DFT results

Formula	Space group	Method	Result
Cu8As	I4/mmm, tetragonal	DFT (r2SCAN)	V/N 12.0 A^3/atom
Ba2GaAl2	C2/m, monoclinic	DFT (r2SCAN)	stiffness coefficient c11 54.6 GPa; stiffness coefficient c12 16.7 GPa; stiffness coefficient c13 19.2 GPa; stiffness coefficient c22 60.4 GPa; stiffness coefficient c23 14.1 GPa; stiffness coefficient c33 62.0 GPa
Ta2Sb2S7	Imm2, orthorhombic	r2SCAN+rVV10	energy above the convex hull 108 meV/atom; E_coh 4.68 eV/atom; theoretical density 4.92 g/cm^3; ΔEf with SOC -0.689 eV/atom
RbBiTe2	R-3m, rhombohedral	r2SCAN+rVV10	energy above the convex hull 0.0 meV/atom; E_coh 2.82 eV/atom; theoretical density 5.97 g/cm^3; ΔEf with SOC -0.663 eV/atom